Calculated properties

r2SCAN meta-GGA run on LaRhIn in C2/m finished: perceptual lightness L* = 77, a* value = 1, CIELAB b* (+ yellow, − blue) = 5, CIE 1976 a,b chroma = 5
r2SCAN meta-GGA run on RhLa₄Si in C2/c finished: perceptual lightness L* = 79, a* value = -1, CIELAB b* (+ yellow, − blue) = 4, CIE 1976 a,b chroma = 4
r2SCAN meta-GGA run on CaAg2Ga5 in Immm finished: perceptual lightness L* = 88, a* value = -1, CIELAB b* (+ yellow, − blue) = 1, CIE 1976 a,b chroma = 1
r2SCAN meta-GGA run on ZrHfAs₂S₂ in Imm2 finished: perceptual lightness L* = 73, a* value = -2, CIELAB b* (+ yellow, − blue) = 3, CIE 1976 a,b chroma = 3
r2SCAN meta-GGA run on ZnNiYGe₂ in I-4m2 finished: perceptual lightness L* = 73, a* value = 2, CIELAB b* (+ yellow, − blue) = 0.00, CIE 1976 a,b chroma = 2
r2SCAN meta-GGA run on AlNi₆Ta in P4/mmm finished: perceptual lightness L* = 83, a* value = 4, CIELAB b* (+ yellow, − blue) = 4, CIE 1976 a,b chroma = 6
r2SCAN meta-GGA run on Hf4ZrRu5 in P4/mmm finished: perceptual lightness L* = 76, a* value = 1, CIELAB b* (+ yellow, − blue) = 4, CIE 1976 a,b chroma = 4
r2SCAN meta-GGA run on AlIrCa in Pbcm finished: perceptual lightness L* = 77, a* value = -1, CIELAB b* (+ yellow, − blue) = 4, CIE 1976 a,b chroma = 4
r2SCAN meta-GGA run on PdRuTi₂ in P4/mmm finished: perceptual lightness L* = 76, a* value = -2, CIELAB b* (+ yellow, − blue) = -3, CIE 1976 a,b chroma = 3
r2SCAN meta-GGA run on TaZr₃Hf₃N₈ in R-3m finished: perceptual lightness L* = 84, a* value = 0.00, CIELAB b* (+ yellow, − blue) = 73, CIE 1976 a,b chroma = 73
r2SCAN+rVV10 run on BiLa₄SeS₂ in P2/m finished: perceptual lightness L* = 57, a* value = -4, CIELAB b* (+ yellow, − blue) = -6, CIE 1976 a,b chroma = 7
r2SCAN meta-GGA run on GaIrCa in Imma finished: perceptual lightness L* = 76, a* value = -1, CIELAB b* (+ yellow, − blue) = 5, CIE 1976 a,b chroma = 5